Simulation summary

KNiBr$_{3}$ (P6$_{3}$/mmc) by r2SCAN+U+rVV10 => nearest-neighbour bond length d(Ni–Br) 2.55 Å, nearest-neighbour bond length d(K–Br) 3.60 Å
Y$_{2}$CuAs (Amm2) by r2SCAN meta-GGA => relative change in magnetic moment per unit volumetric strain, (dM/M)/(dV/V) 0.08, incompressibility K 83.9 GPa
TiCoAgCu (F-43m) by DFT-LDA => electronic DOS in a window of about ±0.2 eV centered on the Fermi energy 0.934 states/eV per atom, average electron speed at the Fermi level 2.779 10⁵ m/s, highest spin moment of any atom 0.000 Bohr magnetons
K$_{3}$Mo$_{2}$O$_{7}$Br (P6$_{3}$/mmc) by r2SCAN meta-GGA => rms atomic displacement of potassium per Cartesian direction at 0 K 0.070 Å, rms atomic displacement of molybdenum per Cartesian direction at 0 K 0.042 Å, rms atomic displacement of oxygen per Cartesian direction at 0 K 0.077 Å, rms atomic displacement of bromine per Cartesian direction at 0 K 0.060 Å
LaTi$_{4}$Se$_{8}$ (R-3m) by r2SCAN meta-GGA => largest spin magnetic moment in an atom-centered sphere 0.72 Bohr magnetons
ErSb contact on 4H-SiC(000-1) by r2SCAN with HSE06 band edges (remark: this method failed its lab check; 4f levels left out) => n-type barrier height 2.05 eV, p-type barrier height 1.08 eV
Zr$_{2}$MoIn (Fm-3m), spin-orbit: if heavy by r2SCAN meta-GGA => 300 K resistivity of 8-nm-wide square nanowires from r2SCAN, corrected for spin-orbit interaction where applicable 58.6 μΩ-cm
La$_{2}$ZnPtO$_{6}$ (R-3) by r2SCAN meta-GGA => atomic volume 12.5 Å³/atom